At the r2SCAN meta-GGA level, chalcopyrite AgAlS2 shows a unit cell volume (Z = 4) of 339.7 Å³.

At the r2SCAN meta-GGA level, Li3ScNi2 (P3) shows a unit cell volume (Z = 4) of 371.8 Å³.